DFT results

Crystal & Symmetry & Case & Theory & Remark & Result \\
\hline
Ba$_{3}$ZrSn$_{2}$O$_{9}$ & P-3m1, #164 & mobile electrons & r2SCAN with spin–orbit coupling & - & thermopower S with 1e+18 carriers/cm³ at 900 K -507 uV/K; thermopower S with 1e+19 carriers/cm³ at 900 K -311 uV/K; thermopower S with 1e+20 carriers/cm³ at 900 K -136 uV/K \\
AgHgVO$_{4}$ & C2, #5 & positive charge carriers (holes) & HSE06 with spin–orbit coupling & - & thermopower S with 1e+18 carriers/cm³ at 900 K 770 uV/K; thermopower S with 1e+19 carriers/cm³ at 900 K 572 uV/K; thermopower S with 1e+20 carriers/cm³ at 900 K 374 uV/K; thermopower S with 1e+21 carriers/cm³ at 900 K 178 uV/K \\
ScNbSi$_{2}$O$_{8}$ & I-4m2, #119 & positive charge carriers (holes) & HSE06 with spin–orbit coupling & - & thermopower S with 1e+18 carriers/cm³ at 900 K 810 uV/K; thermopower S with 1e+19 carriers/cm³ at 900 K 612 uV/K; thermopower S with 1e+20 carriers/cm³ at 900 K 415 uV/K; thermopower S with 1e+21 carriers/cm³ at 900 K 230 uV/K \\
Li$_{5}$NCl$_{2}$ & R-3m, #166 & mobile electrons & HSE06 with spin–orbit coupling & - & thermopower S with 1e+18 carriers/cm³ at 900 K -653 uV/K; thermopower S with 1e+19 carriers/cm³ at 900 K -455 uV/K; thermopower S with 1e+20 carriers/cm³ at 900 K -262 uV/K; thermopower S with 1e+21 carriers/cm³ at 900 K -100 uV/K \\
BaSr3Ti4O12 & I4mm & electrons & r2SCAN with spin–orbit coupling & - & thermopower S with 1e+18 carriers/cm³ at 900 K -705 uV/K; thermopower S with 1e+19 carriers/cm³ at 900 K -507 uV/K; thermopower S with 1e+20 carriers/cm³ at 900 K -314 uV/K; thermopower S with 1e+21 carriers/cm³ at 900 K -156 uV/K \\
Pb$_{3}$GeO$_{5}$ & P2$_{1}$, #4 & mobile electrons & HSE06 with spin–orbit coupling & - & thermopower S with 1e+18 carriers/cm³ at 900 K -629 uV/K; thermopower S with 1e+19 carriers/cm³ at 900 K -431 uV/K; thermopower S with 1e+20 carriers/cm³ at 900 K -240 uV/K; thermopower S with 1e+21 carriers/cm³ at 900 K -90 uV/K \\
AuSbO$_{3}$ & C2/m, #12 & positive charge carriers (holes) & HSE06 with spin–orbit coupling & - & thermopower S with 1e+18 carriers/cm³ at 900 K -86 uV/K; thermopower S with 1e+19 carriers/cm³ at 900 K 214 uV/K; thermopower S with 1e+20 carriers/cm³ at 900 K 247 uV/K; thermopower S with 1e+21 carriers/cm³ at 900 K 94 uV/K \\
Ca$_{2}$HfO$_{4}$ & Pbam, #55 & positive charge carriers (holes) & HSE06 with spin–orbit coupling & - & thermopower S with 1e+18 carriers/cm³ at 900 K 805 uV/K; thermopower S with 1e+19 carriers/cm³ at 900 K 607 uV/K; thermopower S with 1e+20 carriers/cm³ at 900 K 409 uV/K; thermopower S with 1e+21 carriers/cm³ at 900 K 216 uV/K \\
RbScS2 & R-3m & electrons & HSE06 with spin–orbit coupling & - & thermopower S with 1e+18 carriers/cm³ at 900 K -702 uV/K; thermopower S with 1e+19 carriers/cm³ at 900 K -504 uV/K; thermopower S with 1e+20 carriers/cm³ at 900 K -309 uV/K; thermopower S with 1e+21 carriers/cm³ at 900 K -134 uV/K \\
ordered Mg$_{0.75}$Zn$_{0.25}$Te & P-43m, #215 & mobile electrons & HSE06 with spin–orbit coupling & - & thermopower S with 1e+18 carriers/cm³ at 900 K -497 uV/K; thermopower S with 1e+19 carriers/cm³ at 900 K -304 uV/K; thermopower S with 1e+20 carriers/cm³ at 900 K -138 uV/K \\
kesterite Cu2ZnGeS4 & I-4 & holes & r2SCAN with spin–orbit coupling & The undoped crystal's own electrons and holes change the coefficient by 10 μV/K or more up to 10¹⁸ per cm³ at 900 K, and the second set's often at heavier doping and lower temperature too. Those values hang on the gap, and on giving electrons and holes the same relaxation time. r2SCAN usually makes a gap too narrow. HSE06 gives these bands a gap of 1.91 eV & thermopower S with 1e+18 carriers/cm³ at 900 K 630 uV/K; thermopower S with 1e+19 carriers/cm³ at 900 K 561 uV/K; thermopower S with 1e+20 carriers/cm³ at 900 K 366 uV/K; thermopower S with 1e+21 carriers/cm³ at 900 K 183 uV/K \\